MgRhCo2C in P4/mmm by PBEsol+DMFT => γ_el 21.705 mJ/(mol K²)